Computed values

Within DFT-PBE, ordered Ta0.5Nb0.5N (space group C2) is found to have a unit cell volume of 262.6 Å³ and a number of atoms in the cell of 24.

Within PBE+D3(BJ), HfSSe (space group P3m1) is found to have a unit cell volume (Z = 1) of 68.90 Å³ and a volume per atom of 22.97 Å³.

Within DFT-r2SCAN, YZn10Ga2 (space group Fmmm) is found to have a unit cell volume (52 atoms) of 809.1 Å³.

Within AM05+U, LuAu5 (space group F-43m) is found to have a unit cell volume (Z = 4) of 445.9 Å³.

Within GFN1-xTB (tight binding), the copper carbide CuC6 (space group P6/mmm) is found to have a unit cell volume of 65.63 Å³, a number of formula units Z of 1 and a volume per atom of 9.376 Å³.

Within PET-OMAD-S (machine-learned potential), Sc2Au3Ag (space group P4mm) is found to have a unit cell volume of 106.9 Å³, a number of formula units Z of 1 and a volume per atom of 17.82 Å³.

Within DFT-PBEsol, intermetallic NiCu6 (space group C2/m) is found to have a unit cell volume (Z = 2) of 156.0 Å³ and a volume per atom of 11.14 Å³.

Ta5W4Zn (space group P4/mmm) was studied in DFT-r2SCAN, where its unit cell volume (Z = 1) equals 166.3 Å³.